Calculated properties

According to PBEsol, the (110) surface of Sn4Ge3 (C2/m) (8.0 Å film) has a computed VBM–CBM gap of 0.0 eV.

According to HSE06, Bi3AlO6 (R3) has a computed VBM–CBM gap of 3.2 eV.

At the PBEsol level, antifluorite Rb2O shows a lowest zone-center optical phonon frequency (negative if imaginary) of 106.8 cm-1.

According to VASP (PBEsol with hybrid band edges), MoSe2 containing 10^15.8 Ti atoms/cm³, grown at 1100 °C and anion richness 0.7 (0 = anion-poor, 1 = anion-rich) has a chemical potential excess over saturation of -1.12 eV.

At the r2SCAN+rVV10 level, SbBr2 (I4/mcm) shows a magnetic moment per atom of 0.0 μ_B/atom.

At the r2SCAN level, SrCu2SiS4 (I-42m) shows a ρ_calc of 3.90 g/cm^3, an energy relative to competing phases of 24 meV per atom and a cohesive energy of 4.29 eV atom⁻¹. As measured, SrCu2SiS4 (phase not stated) has a density of 3.825 g/cm³ (X-ray density, trigonal).

According to rSCAN, AuIn2 (R3m) has a density of states within about 0.2 eV of the Fermi energy of 0.419 states/eV per atom and an average Fermi velocity of 11.12 10⁵ m/s.

According to r2SCAN+rVV10, SrPd2Bi2 (P4/nmm) has a magnetic moment per atom of 0.0 μ_B/atom.

According to HSE06@PBE, cubic antiperovskite Na3OCl has a computed VBM–CBM gap of 3.7 eV.

According to PBE, YSc2InN4 (P2/m) has a computed direct band gap of 0.807 eV.

At the r2SCAN level, Be4H3Cl5 (P2) shows a ρ_calc of 1.79 g/cm^3 and a cohesive energy of 3.40 eV atom⁻¹.

According to r2SCAN, Na2CaPbO4 (P2/c) has an energy relative to competing phases of 10 meV per atom.